Simulation summary

DFT-PBE gives CdMg3S2Se2 (Cmm2) a unit cell volume of 414.9 Å³, a number of formula units Z of 2 and a volume per atom of 25.93 Å³.

DFT (LDA) predicts that Cd2Hg2S3Se (P3m1) has a unit cell volume (8 atoms) of 203.2 Å³.

DFT-r2SCAN gives BiO6Sr2Ta (P4/mmm) a unit cell volume of 152.8 Å³, a number of formula units Z of 1 and a volume per atom of 15.29 Å³.

DFT-r2SCAN predicts that FeCo3Ge (P213) has a unit cell volume (20 atoms) of 235.8 Å³.

PBE+D3(BJ) predicts that MoNbSe8W2 (Imm2) has a unit cell volume (Z = 2) of 481.1 Å³.

DFT-PBEsol predicts that Al2AsBP2 (P3m1) has a unit cell volume (Z = 1) of 109.2 Å³ and a volume per atom of 18.20 Å³.

DFT-PBEsol predicts that In6PtRh2 (P-3m1) has a unit cell volume (Z = 1) of 187.5 Å³ and a volume per atom of 20.83 Å³.

vdW-DF-cx gives C2GeSi (P-4m2) a unit cell volume of 45.29 Å³ and a number of atoms in the cell of 4.

LAK gives La2O6S (C2/c) a unit cell volume of 505.4 Å³ and a number of formula units Z of 4.

DFT-r2SCAN gives Ca2Co (I4/mmm) a unit cell volume of 168.0 Å³ and a number of atoms in the cell of 6.

DFT-PBEsol predicts that AlBIn2N4 (I-4) has a unit cell volume (Z = 2) of 177.8 Å³.

BEEF-vdW predicts that CaAg5In (I-4m2) has a unit cell volume of 304.3 Å³, a number of atoms in the cell of 14 and a volume per atom of 21.74 Å³.